Calculations on MgI2 (space group Fd-3m) with HSE06's gap, shifted by Allen-Heine-Cardona theory (PBEsol) and a learned potential's expansion (of a structure that only it relaxed) yield a calculated band gap at 300 K of 3.97 eV.